Calculated properties

a-Sn0.63In0.37O1.81 by r2SCAN+rVV10 (remark: a learned potential made the glass) → density 6.74 g cm⁻³
baddeleyite-type O2Ti (P21/c, no. 14), hole carriers by r2SCAN + SOC → thermoelectric power (TEP) at 600 K with doping of 1e+18 per cubic centimetre 762 μV K⁻¹, thermoelectric power (TEP) at 600 K with doping of 1e+19 per cubic centimetre 564 μV K⁻¹, thermoelectric power (TEP) at 600 K with doping of 1e+20 per cubic centimetre 367 μV K⁻¹, thermoelectric power (TEP) at 600 K with doping of 1e+21 per cubic centimetre 180 μV K⁻¹
In4S3Se (Pmn21, no. 31) by r2SCAN and r2SCAN+rVV10 → ε_∞ 6.54, ionic permittivity 5.11, refractive index (RI) 2.56, birefringence 0.132, optical reflectivity at photon energies below E_g 0.192, electronic polarisability 37.4 Å³ per formula unit
Sr2CaF6 (Immm) by r2SCAN meta-GGA → computed bandgap energy 7.65 eV
SrIr6SiSb3 (P-6m2) by r2SCAN meta-GGA → density of states at the Fermi level with spin-orbit coupling 0.34 per eV per atom
CdCu2Gd2 (P4/mbm, no. 127), (100)-oriented surface, Gd-terminated, with Cu beneath by r2SCAN meta-GGA → site-projected magnetic moment of the outermost Gd atoms 7.22 μ_B
Ag2N4O8Pd (P21/c, no. 14) by r2SCAN shifted to the HSE06 gap → RI (long-wavelength limit) 2.00, ε_∞ 3.98, optical constant n at 589 nm 2.09, optical birefringence (λ → ∞) 0.193, optical anisotropy Δn (589 nm) 0.232, Abbe coefficient 14
GaNTi3 (P4/mbm, no. 127) by r2SCAN meta-GGA → mean Bader effective charge Q_B of Ti 1.23 e, mean Bader effective charge Q_B of Ga -1.68 e, mean Bader effective charge Q_B of N -2.00 e
B8NbV (C2/m, no. 12), at 3 GPa by DFT (PBEsol) → computed bandgap energy 0.00 eV
BiC2Nb4S (P-6m2, no. 187) by r2SCAN meta-GGA → main component V_zz of the EFG tensor at C 0.45 ×10²¹ V/m², quadrupole asymmetry parameter for carbon 0.00, main component V_zz of the EFG tensor at Bi -42.3 ×10²¹ V/m², quadrupole asymmetry parameter for bismuth 0.00, unsigned quadrupole coupling constant (QCC) of Bi 432 MHz, highest Bi NQR frequency 71.9 MHz
Ag5Al6Y3 (Immm, no. 71) by r2SCAN meta-GGA → Y 4d orbital occupancy per atom 2.2, centre of gravity of the occupied Y 4d states with respect to the Fermi energy -2.14 eV, Ag 4d orbital occupancy per atom 9.7, centre of gravity of the occupied Ag 4d states with respect to the Fermi energy -5.69 eV, Al 3p orbital occupancy per atom 2.5, centre of gravity of the occupied Al 3p states with respect to the Fermi energy -3.11 eV
Cr2MnZr (F-43m, no. 216), on the lattice of TiCr2Mn by AM05 → total magnetic moment per atom 0.00 μB/atom
strontium vanadate fluorapatite (FO12Sr5V3), F vacancy by r2SCAN with HSE06 band edges (remark: further charges may be stable) → (+/0) defect level above the top of the valence band 4.69 eV, (+/0) defect level below the bottom of the conduction band 0.97 eV
In2PdSc (Cmcm, no. 63) by r2SCAN meta-GGA → N(E_F) 0.41 per eV per atom
scheelite-type O4ScV, H interstitial by r2SCAN with HSE06 band edges → E_ZPL (hole capture, initial charge 0) 2.78 eV, relaxation energy E_rel (hole capture, initial charge 0) 0.85 eV, free-to-bound emission peak (radiative hole capture, initial q = 0) 1.94 eV, emission FWHM at 300 K for hole capture in charge state 0 0.64 eV
CeLiOSb (P4/nmm, no. 129) by r2SCAN meta-GGA → maximum ρλ over the transport axes 398 ×10⁻¹⁶ Ω m²
LaPdSn2 (P21/m, no. 11) by r2SCAN meta-GGA → plasma energy ħω_p 3.95 eV, rms electron group velocity at E_F 6.15 ×10⁵ m/s, interconnect figure of merit ρλ 20.8 ×10⁻¹⁶ Ω m², minimum plasma energy ħω_p 2.90 eV, ω_p,max 4.43 eV, figure of merit ρλ along the optimal transport axis 17.2 ×10⁻¹⁶ Ω m²
CsOH·2H2O (Pca21, no. 29), Ba substitutional on Cs, site 4a at 0.15 0.4 0.39 by r2SCAN with HSE06 band edges (remark: further charges may be stable) → (+/0) defect level above the top of the valence band 5.20 eV, (+/0) defect level below the bottom of the conduction band 1.23 eV
NiScSi2 (Cmcm, no. 63) by r2SCAN meta-GGA → absorption cross section per particle volume (C_abs/V) for a small sphere immersed in water, 400 to 700 nm 14 μm²/μm³, absorption cross section per particle volume (C_abs/V) for a small sphere immersed in water, 700 to 1350 nm 7.0 μm²/μm³
CaFHO (R3m, no. 160), +1.6% biaxial strain in the (0001) plane, other dimensions held by HSE06 hybrid DFT → computed direct band gap 6.612 eV, energy relative to the unstrained structure 3.013 meV atom⁻¹, average in-plane stress (tensile positive) 2.102 GPa
NaLiWS4 (Cmcm) by r2SCAN+rVV10 → hull distance 61 meV atom⁻¹, cohesive energy E_c 4.30 eV/atom, density 3.39 g cm⁻³, E_form (SOC) -0.945 eV/atom
ErLiO2 (I41/amd, no. 141) by HSE06 hybrid DFT (remark: 4f levels left out) → computed bandgap energy 5.96 eV
orthorhombic Gd2O5Ti by r2SCAN meta-GGA → average on-site IFC (Gd) 209 N/m, average on-site IFC (Ti) 480 N/m, average on-site IFC (O) 191 N/m
CrF5Pb (C2/c, no. 15) by r2SCAN+U → mean Bader effective charge Q_B of Pb 1.66 e, mean Bader effective charge Q_B of Cr 2.08 e, mean Bader effective charge Q_B of F -0.75 e
Cd2HgZn2S5 (Cm), neutral Zn vacancy (site 1 of 2), 30-atom cell, from the pure elements by r2SCAN meta-GGA → energy of formation 4.48 eV
FeO4Se (Pnma, no. 62) by r2SCAN+U → mean Bader effective charge Q_B of Fe 1.57 e, mean Bader effective charge Q_B of Se 3.00 e, mean Bader effective charge Q_B of O -1.14 e
ordered BaTe0.75Se0.25 (Cmmm, no. 65), negative charge carriers (e⁻) by HSE06 + SOC → maximum S²σ/τ at 300 K 10 ×10¹⁰ W/(m K² s), maximum S²σ/τ at 600 K 28 ×10¹⁰ W/(m K² s), maximum S²σ/τ at 900 K 52 ×10¹⁰ W/(m K² s)
Y3PtAl5 (P-62m) by r2SCAN meta-GGA → imaginary dielectric function ε_2 (interband only) at 3 eV 14, imaginary dielectric function ε_2 (interband only) at 5 eV 8.1
La3NiRu (Pmmn) by r2SCAN meta-GGA → main component V_zz of the EFG tensor at Ni 3.88 ×10²¹ V/m², quadrupole asymmetry parameter for nickel 0.72, unsigned quadrupole coupling constant (QCC) of Ni 15.2 MHz, highest Ni NQR frequency 8.22 MHz, main component V_zz of the EFG tensor at Ru 4.17 ×10²¹ V/m², quadrupole asymmetry parameter for ruthenium 0.24
B4HfNb2 (Immm, no. 71) by r2SCAN meta-GGA → density of states at the Fermi level with spin-orbit coupling 0.13 per eV per atom, SOC-corrected cohesive energy 7.15 eV/atom
Ag5(AsO4)F2 (Amm2) by r2SCAN + SOC (remark: The undoped crystal's own electrons and holes change the coefficient by 10 μV/K or more up to 10²⁰ per cm³ at 300 K, up to 10²⁰ at 600 K and up to 10²¹ at 900 K, and the second set's often at heavier doping and lower temperature too. Those values, of which some even have their sign reversed, hang on the gap, and on giving electrons and holes the same relaxation time. r2SCAN usually makes a gap too narrow. HSE06 gives these bands a gap of 1.15 eV) → intrinsic a-axis conductivity per unit relaxation time (σ_a/τ) at T = 300 K 1.1 ×10¹⁸ per Ω m s, intrinsic a-axis conductivity per unit relaxation time (σ_a/τ) at T = 600 K 4.4 ×10¹⁸ per Ω m s, intrinsic a-axis conductivity per unit relaxation time (σ_a/τ) at T = 900 K 8.6 ×10¹⁸ per Ω m s, σ_b/τ (undoped, 300 K) 0.57 ×10¹⁸ per Ω m s, σ_b/τ (undoped, 600 K) 2.3 ×10¹⁸ per Ω m s, σ_b/τ (undoped, 900 K) 4.6 ×10¹⁸ per Ω m s
hexagonal Pt2B(10-10)/rock-salt magnesium oxide (100) by r2SCAN+rVV10 → shortest film–substrate distance 1.46 Å, interface dipole 2.41 eV